Simulation summary

| Formula | Space group | Method | Bulk modulus B_0 [GPa] |
|---|---|---|---|
| Ti2NbNi2Al5 | P4/mbm, #127 | r2SCAN meta-GGA | 146 |
| V2W3Cr4 | P-3m1, #164 | r2SCAN meta-GGA | 190 |
| Ca2CrTa2O8 | P-1, #2 | r²SCAN+U | 96 |
| Sb4(P2Se6)3 | P21/c, #14 | r²SCAN+rVV10 | 22 |
| Y3AsN4 | I-43m, #217 | r2SCAN meta-GGA | 146 |
| CrIr2Zn | P4/mmm, #123 | r2SCAN meta-GGA | 234 |
| G-phase Mg6Ni16Ge7 | - | r2SCAN meta-GGA | 150 |
| La5Ru4P4O6 | I4/mmm | r2SCAN meta-GGA | 91 |
| La3BiS2 | P-3m1, #164 | PET-OMAD-S (machine-learned potential) | 65 |
| Ca8Ti7TcO24 | P-1 | r2SCAN meta-GGA | 191 |
| alpha-FeSO3·3H2O | - | r²SCAN+U+rVV10 | 39 |
| Ta3C2 | R-3m, #166 | r2SCAN meta-GGA | 292 |
| Ta2MnAl3 | R-3m, #166 | r2SCAN meta-GGA | 161 |
| PbBiCu4FeS6 | Pmc21 | r2SCAN meta-GGA | 68 |
| C4H10AuO2PSe2 | Iba2, #45 | r²SCAN+rVV10 | 13 |
| Si4N4SO | Cm | SevenNet-l3i5 (machine-learned potential) | 135 |
| Th2Zn17-type Sm2Fe17N3 | - | r2SCAN meta-GGA | 154 |
| Y3Mg3PdCuAg | P-6, #174 | r2SCAN meta-GGA | 66 |
| NaUI6 | C2, #5 | r²SCAN+U | 7 |
| Hf3Ni4As4 | I-42m, #121 | r2SCAN meta-GGA | 135 |
| HfZnGa2 | P4/mmm, #123 | r2SCAN meta-GGA | 116 |
| HgAlSbSe | R3m | r2SCAN meta-GGA | 50 |
| chalcopyrite BeGeN2 | - | r2SCAN meta-GGA | 209 |
| Sc3InO2 | Pmmn, #59 | r2SCAN meta-GGA | 80 |
| osarsite (OsAsS) | P21/c, #14 | r2SCAN meta-GGA | 184 |
| Y2MgPd9 | P4/mmm, #123 | r2SCAN meta-GGA | 138 |
| NaCu3ZrTeSeS2 | Cm, #8 | SevenNet-l3i5 (machine-learned potential) | 37 |
| VCo2Zn | P4/mmm, #123 | r2SCAN meta-GGA | 177 |
| BaCuSn | C2/m, #12 | r2SCAN meta-GGA | 37 |
| Y3Hf2N5 | R-3m, #166 | r2SCAN meta-GGA | 212 |
| CuZn3 | P63/mmc, #194 | r2SCAN meta-GGA | 117 |
| ScInAl2N4 | I-4 | DFT (PBEsol) | 169 |